Calculations on Ca2N (space group R-3m) with rev-vdW-DF2 yield a M_tot per f.u. of 0.00 μ_B.
With PBE, we obtain for Fe7Al (space group #229) a magnetic moment of 15.98 μB per formula unit.
Calculations on PrIr2Be2 (space group Fddd) with r2SCAN (remark: 4f moments left out) yield a magnetic moment of 0.00 μB/formula unit.
With r2SCAN, we obtain for Li2NiSn2 (space group #141) a net moment of 0.00 μB/formula unit.
Calculations on CsHgScSe3 (space group #63) with r2SCAN+rVV10 yield a magnetic moment of 0.00 μB/formula unit.
Calculations on Ac2CuO4 (space group #139) with r2SCAN+U yield a total spin moment per formula unit of 0.00 μB.
Calculations on SrCo4Zn8 (space group #139) with r2SCAN yield a total spin moment per formula unit of 5.53 μB.
Calculations on Ba3Si4B4O17 (space group #1) with r2SCAN yield a total magnetic moment of 0.00 μB/formula unit.
Calculations on PtCoNi6 (space group #123) with PBEsol (remark: another spin order may be lower) yield a total spin moment of 5.74 μB/formula unit.
With TPSS, we obtain for Li8VO6 (space group R-3) a total magnetic moment of 1.00 μB per formula unit.
With r2SCAN+rVV10, we obtain for PbHfN2 (space group #166) a magnetic moment of 0.00 μB per formula unit.
With r2SCAN+rVV10, we obtain for RbNpCl5 (space group #15) a M_tot of 0.00 μB per formula unit.
Calculations on Li2PtSb (space group #216) with r2SCAN yield a total spin moment of 0.00 μB per formula unit.
With r2SCAN+rVV10, we obtain for K2SbO2(PO4) (space group #62) a total magnetic moment of 0.00 μB/formula unit.
Calculations on K2CrOCl5 (space group #8) with rev-vdW-DF2+U (remark: another spin order may be lower) yield a magnetic moment of 1.00 μB/formula unit.
Calculations on GdO (space group #156) with r2SCAN+rVV10 (remark: the magnetic order is undecided) yield a net moment per formula unit of 0.53 μB.
With r2SCAN, we obtain for Na4PdAu3 (space group #229) a total magnetic moment of 0.00 μB per formula unit.
Calculations on Y6Fe2In (space group #71) with r2SCAN (remark: the magnetic order is undecided) yield a total spin moment per formula unit of 2.03 μB.
With r2SCAN, we obtain for Na3Fe2Co10As36 (space group #147) a magnetic moment per formula unit of 0.00 μB.
Calculations on Sc4As2S3 (space group #5) with r2SCAN+rVV10 yield a net moment of 0.00 μB/formula unit.
With r2SCAN, we obtain for MoFe4Rh (space group #216) a net moment per formula unit of 9.1 μB.
With r2SCAN, we obtain for Heusler ScPd2Ga a magnetic moment of 0.00 μB per formula unit.
Calculations on CdMn2SnO6 (space group #146) with PBEsol+SOC yield a total spin moment of 8.00 μB per formula unit.
Calculations on MnHPO4·H2O (space group Ama2) with r2SCAN+U+rVV10 yield a magnetic moment per formula unit of 0.00 μB.